First-principles data

Within r2SCAN meta-GGA, KNb(CN)3 (P-6m2) is found to have a unit cell volume of 279.8 Å³ and a number of formula units Z of 2.

TaVB4 (P6/mmm) was studied in r2SCAN meta-GGA, where its unit cell volume equals 50.84 Å³ and its number of atoms in the cell equals 6.

Within HSE06 hybrid DFT, W4Nb2Ta2B3C (Cm, no. 8) is found to have a unit cell volume of 322.9 Å³ and a number of formula units Z of 2.

Within PET-OMat-S+D3(BJ) (machine-learned potential), In3GaSe2S2 (P3m1) is found to have a unit cell volume (8 atoms) of 213.2 Å³.

BiAlO3 (Pmm2) was studied in MACE-MPA-0 (machine-learned potential), where its unit cell volume (Z = 1) equals 64.52 Å³ and its volume per atom equals 12.90 Å³.

InNi2Ca2 (C2/c, no. 15) was studied in r2SCAN meta-GGA, where its unit cell volume (Z = 4) equals 417.0 Å³.

ZnIrLa (Imma, no. 74) was studied in HSE06 hybrid DFT, where its unit cell volume (Z = 4) equals 231.8 Å³.

Within r2SCAN+rVV10, Mo4TaSe10 (P1, no. 1) is found to have a unit cell volume (15 atoms) of 310.7 Å³.